DFT results

Task: estimate the PBEsol+DMFT result for GeNb2Sb2Si in P-4m2, #115.
Answer: electronic heat capacity coefficient γ 2.886 mJ/(mol K²)

Task: estimate the PBEsol+DMFT result for Mn9CoPt2 intermetallic in P-3m1, #164 (remark: not the ground state).
Answer: electronic heat capacity coefficient γ 108.35 mJ/(mol K²)

Task: estimate the PBEsol+DMFT result for the hafnium iron boride HfFe2B2 in I4/mmm, #139 (+1.5% biaxial strain in the (001) plane).
Answer: electronic heat capacity coefficient γ 26.990 mJ/(mol K²)

Q: What does PBEsol+DMFT give for V2FeCo3 intermetallic in C2, #5 (+3% biaxial strain in the (001) plane)?
A: The electronic heat capacity coefficient γ is 62.16 mJ/(mol K²).

Q: What does PBEsol+DMFT give for VSn2S6 in R-3?
A: The electronic heat capacity coefficient γ is 14.319 mJ/(mol K²).

Q: What does PBEsol+DMFT give for ZrNbFe3Co in R3m (remark: not the ground state)?
A: The electronic heat capacity coefficient γ is 36.750 mJ/(mol K²).

Task: estimate the PBEsol+DMFT result for the rhodium germanide RhGe2 in Fm-3m, #225.
Answer: electronic heat capacity coefficient γ 2.973 mJ/(mol K²)

Task: estimate the PBEsol+DMFT result for Mo2SnS2Se4 in P3m1.
Answer: electronic heat capacity coefficient γ 1.206 mJ/(mol K²)

Task: estimate the PBEsol+DMFT result for Ni2AgCu5 intermetallic in C2/m, #12.
Answer: electronic heat capacity coefficient γ 18.248 mJ/(mol K²)

Q: What does PBEsol+DMFT give for the (100) surface of Ir2CoZn intermetallic in I-4m2, #119 (3.7 Å film)?
A: The electronic heat capacity coefficient γ is 23.228 mJ/(mol K²).

Q: What does PBEsol+DMFT give for Ir4Rh intermetallic in I4/m, #87?
A: The electronic heat capacity coefficient γ is 12.565 mJ/(mol K²).

Task: estimate the PBEsol+DMFT result for the (110) surface of Ti4FeZn intermetallic in P4/mmm, #123 (4.2 Å film).
Answer: electronic heat capacity coefficient γ 44.460 mJ/(mol K²)

Q: What does PBEsol+DMFT give for the lanthanum molybdenum nitride LaMoN2 in R-3m, #166?
A: The electronic heat capacity coefficient γ is 5.608 mJ/(mol K²).

Task: estimate the PBEsol+DMFT result for ZrRe2Pd9 intermetallic in P4/mmm, #123.
Answer: electronic heat capacity coefficient γ 43.84 mJ/(mol K²)

Task: estimate the PBEsol+DMFT result for the titanium aluminum silicide TiAl2Si in Cmcm, #63 (on the lattice of ZrAl2Si).
Answer: electronic heat capacity coefficient γ 4.280 mJ/(mol K²)

Q: What does PBEsol+DMFT give for VSeCl in C2/m (on the lattice of VSCl)?
A: The electronic heat capacity coefficient γ is 13.641 mJ/(mol K²).